Simulation summary

HSE06 predicts that Ag in an interstitial position in melt-quenched amorphous O-La-Hf (18.2 at.% La and 18.2 at.% Hf, balance O) (average over sites) (remark: this method missed its lab check; a learned potential made the glass) has an unrelaxed charge transition level from E_VBM, +2 → +1 in the +2 geometry of 2.26 eV, an energy separation from the vertical +2 → +1 level up to the conduction band edge of 3.07 eV, an unrelaxed charge transition level from E_VBM, 0 → +1 in the 0 geometry of 2.70 eV and an energy separation from the vertical 0 → +1 level up to the conduction band edge of 2.63 eV.
HSE06 predicts that a La vacancy defect in melt-quenched amorphous O-La-Si (18.2 at.% La and 18.2 at.% Si, balance O) (average over sites) (remark: this method missed its lab check; a learned potential made the glass; only 2 of 6 sites gave a value) has an unrelaxed charge transition level from E_VBM, -3 → -2 in the -3 geometry of 0.36 eV and an energy separation from the vertical -3 → -2 level up to the conduction band edge of 5.46 eV.
HSE06 predicts that C in an interstitial position in melt-quenched amorphous O-Si-N (36.4 at.% Si and 18.2 at.% N, balance O) (average over sites) (remark: this method missed its lab check in oxides; a learned potential made the glass; HSE06 spreads holes too much in silica; often inside a band) has an unrelaxed charge transition level from E_VBM, +1 → +2 in the +1 geometry of -0.36 eV, an energy separation from the vertical +1 → +2 level up to the conduction band edge of 5.94 eV, an unrelaxed charge transition level from E_VBM, -1 → -2 in the -1 geometry of 6.19 eV and an energy separation from the vertical -1 → -2 level up to the conduction band edge of -0.65 eV.
HSE06 gives In at the Ti position in melt-quenched amorphous O-Ti (33.3 at.% Ti, balance O) (average over sites) (remark: this method missed its lab check; a learned potential made the glass) an unrelaxed charge transition level from E_VBM, 0 → -1 in the 0 geometry of 2.84 eV and an energy separation from the vertical 0 → -1 level up to the conduction band edge of 1.40 eV.
HSE06 gives Rh at the Ge position in melt-quenched amorphous O-Ge (33.3 at.% Ge, balance O) (average over sites) (remark: this method missed its lab check; a learned potential made the glass; often inside a band) an unrelaxed charge transition level from E_VBM, -1 → -2 in the -1 geometry of 6.31 eV and an energy separation from the vertical -1 → -2 level up to the conduction band edge of -1.12 eV.
HSE06 gives Hf on Al's site in amorphous Al2SiO5 (mean over sites) (remark: this method missed its lab check; a learned potential made the glass; HSE06 spreads holes too much in silica; only 2 of 6 sites gave a value) an unrelaxed charge transition level from E_VBM, +1 → 0 in the +1 geometry of 5.39 eV and an energy separation from the vertical +1 → 0 level up to the conduction band edge of 0.28 eV.
HSE06 predicts that Zn in an interstitial position in melt-quenched amorphous O-Hf (33.3 at.% Hf, balance O) (average over sites) (remark: this method missed its lab check; a learned potential made the glass) has an unrelaxed charge transition level from E_VBM, +1 → +2 in the +1 geometry of 2.20 eV, an energy separation from the vertical +1 → +2 level up to the conduction band edge of 3.41 eV, an unrelaxed charge transition level from E_VBM, +1 → 0 in the +1 geometry of 4.60 eV, an energy separation from the vertical +1 → 0 level up to the conduction band edge of 1.02 eV, an unrelaxed charge transition level from E_VBM, 0 → +1 in the 0 geometry of 2.06 eV and an energy separation from the vertical 0 → +1 level up to the conduction band edge of 3.55 eV.
HSE06 predicts that Ca in an interstitial position in melt-quenched amorphous O-Si (33.3 at.% Si, balance O) (average over sites) (remark: this method missed its lab check; a learned potential made the glass; HSE06 spreads holes too much in silica) has an unrelaxed charge transition level from E_VBM, +2 → +1 in the +2 geometry of 6.31 eV, an energy separation from the vertical +2 → +1 level up to the conduction band edge of 1.18 eV, an unrelaxed charge transition level from E_VBM, +1 → +2 in the +1 geometry of 3.19 eV, an energy separation from the vertical +1 → +2 level up to the conduction band edge of 4.30 eV, an unrelaxed charge transition level from E_VBM, +1 → 0 in the +1 geometry of 6.68 eV and an energy separation from the vertical +1 → 0 level up to the conduction band edge of 0.82 eV.
HSE06 predicts that interstitial Cu in amorphous ZnSnO3 (mean over sites) (remark: this method missed its lab check; a learned potential made the glass; only 3 of 6 sites gave a value; often inside a band) has an unrelaxed charge transition level from E_VBM, +2 → +3 in the +2 geometry of -0.63 eV and an energy separation from the vertical +2 → +3 level up to the conduction band edge of 3.15 eV.
HSE06 predicts that Ru on Nb's site in amorphous Nb2O5 (mean over sites) (remark: this method missed its lab check; a learned potential made the glass) has an unrelaxed charge transition level from E_VBM, +1 → 0 in the +1 geometry of 3.17 eV, an energy separation from the vertical +1 → 0 level up to the conduction band edge of 1.14 eV, an unrelaxed charge transition level from E_VBM, 0 → +1 in the 0 geometry of 0.69 eV, an energy separation from the vertical 0 → +1 level up to the conduction band edge of 3.62 eV, an unrelaxed charge transition level from E_VBM, 0 → -1 in the 0 geometry of 3.63 eV and an energy separation from the vertical 0 → -1 level up to the conduction band edge of 0.69 eV.
HSE06 predicts that Cl at the N position in melt-quenched amorphous Si-N-O (40 at.% N and 20 at.% O, balance Si) (average over sites) (remark: this method missed its lab check in oxides; a learned potential made the glass; only 2 of 6 sites gave a value) has an unrelaxed charge transition level from E_VBM, +1 → +2 in the +1 geometry of 0.41 eV, an energy separation from the vertical +1 → +2 level up to the conduction band edge of 4.33 eV, an unrelaxed charge transition level from E_VBM, +1 → 0 in the +1 geometry of 3.97 eV and an energy separation from the vertical +1 → 0 level up to the conduction band edge of 0.77 eV.
HSE06 predicts that Zr at the Sc position in melt-quenched amorphous O-Sc (40 at.% Sc, balance O) (average over sites) (remark: this method missed its lab check; a learned potential made the glass) has an unrelaxed charge transition level from E_VBM, 0 → +1 in the 0 geometry of 3.61 eV, an energy separation from the vertical 0 → +1 level up to the conduction band edge of 1.88 eV, an unrelaxed charge transition level from E_VBM, -1 → 0 in the -1 geometry of 4.13 eV and an energy separation from the vertical -1 → 0 level up to the conduction band edge of 1.36 eV.
HSE06 gives Au on Ta's site in amorphous Ta2O5 (mean over sites) (remark: this method missed its lab check; a learned potential made the glass) an unrelaxed charge transition level from E_VBM, -2 → -3 in the -2 geometry of 4.80 eV, an energy separation from the vertical -2 → -3 level up to the conduction band edge of 0.08 eV, an unrelaxed charge transition level from E_VBM, -3 → -2 in the -3 geometry of 1.55 eV, an energy separation from the vertical -3 → -2 level up to the conduction band edge of 3.34 eV, an unrelaxed charge transition level from E_VBM, -3 → -4 in the -3 geometry of 4.45 eV and an energy separation from the vertical -3 → -4 level up to the conduction band edge of 0.43 eV.
HSE06 predicts that W at the Al position in melt-quenched amorphous O-La-Al (20 at.% La and 20 at.% Al, balance O) (average over sites) (remark: this method missed its lab check; a learned potential made the glass) has an unrelaxed charge transition level from E_VBM, +1 → +2 in the +1 geometry of 1.53 eV, an energy separation from the vertical +1 → +2 level up to the conduction band edge of 3.73 eV, an unrelaxed charge transition level from E_VBM, +1 → 0 in the +1 geometry of 5.10 eV, an energy separation from the vertical +1 → 0 level up to the conduction band edge of 0.17 eV, an unrelaxed charge transition level from E_VBM, 0 → +1 in the 0 geometry of 2.15 eV and an energy separation from the vertical 0 → +1 level up to the conduction band edge of 3.12 eV.
HSE06 gives C at the O position in melt-quenched amorphous O-Zr-Al (18.2 at.% Zr and 18.2 at.% Al, balance O) (average over sites) (remark: this method missed its lab check; a learned potential made the glass; only 1 of 6 sites gave a value) an unrelaxed charge transition level from E_VBM, 0 → -1 in the 0 geometry of 5.71 eV and an energy separation from the vertical 0 → -1 level up to the conduction band edge of -0.17 eV.
HSE06 predicts that Re on In's site in amorphous InGaZnO4 (mean over sites) (remark: this method missed its lab check; a learned potential made the glass; only 1 of 6 sites gave a value) has an unrelaxed charge transition level from E_VBM, -1 → 0 in the -1 geometry of 1.95 eV and an energy separation from the vertical -1 → 0 level up to the conduction band edge of 0.75 eV.
HSE06 gives interstitial O in melt-quenched amorphous O-Te (33.3 at.% Te, balance O) (average over sites) (remark: this method missed its lab check; a learned potential made the glass) an unrelaxed charge transition level from E_VBM, -1 → -2 in the -1 geometry of 2.54 eV and an energy separation from the vertical -1 → -2 level up to the conduction band edge of 1.38 eV.
HSE06 gives interstitial N in amorphous SrTiO3 (mean over sites) (remark: this method missed its lab check; a learned potential made the glass) an unrelaxed charge transition level from E_VBM, -1 → 0 in the -1 geometry of 1.11 eV, an energy separation from the vertical -1 → 0 level up to the conduction band edge of 3.69 eV, an unrelaxed charge transition level from E_VBM, -2 → -1 in the -2 geometry of 0.79 eV, an energy separation from the vertical -2 → -1 level up to the conduction band edge of 4.02 eV, an unrelaxed charge transition level from E_VBM, -2 → -3 in the -2 geometry of 4.12 eV and an energy separation from the vertical -2 → -3 level up to the conduction band edge of 0.68 eV.
HSE06 predicts that Cu at the Sn position in melt-quenched amorphous O-Sn (33.3 at.% Sn, balance O) (average over sites) (remark: this method missed its lab check; a learned potential made the glass; only 3 of 6 sites gave a value; often inside a band) has an unrelaxed charge transition level from E_VBM, -3 → -2 in the -3 geometry of 3.00 eV and an energy separation from the vertical -3 → -2 level up to the conduction band edge of -0.72 eV.
HSE06 predicts that Os at the Hf position in melt-quenched amorphous O-Hf-Si-N (18.2 at.% Hf, 18.2 at.% Si and 18.2 at.% N, balance O) (average over sites) (remark: this method missed its lab check in oxides; a learned potential made the glass) has an unrelaxed charge transition level from E_VBM, -2 → -1 in the -2 geometry of 2.01 eV and an energy separation from the vertical -2 → -1 level up to the conduction band edge of 2.38 eV.
HSE06 gives H in an interstitial position in melt-quenched amorphous O-Zr-Si (16.7 at.% Zr and 16.7 at.% Si, balance O) (average over sites) (remark: this method missed its lab check; a learned potential made the glass; only 3 of 6 sites gave a value) an unrelaxed charge transition level from E_VBM, 0 → +1 in the 0 geometry of 3.49 eV and an energy separation from the vertical 0 → +1 level up to the conduction band edge of 2.09 eV.